DFT results

At the r2SCAN meta-GGA level, hanawaltite (Hg$_{7}$O$_{3}$Cl$_{2}$) shows a computed least direct gap with spin-orbit coupling of 1.26 eV.

According to r2SCAN meta-GGA, TlInO3 [R-3] has a computed least direct gap with spin-orbit coupling of 0.37 eV.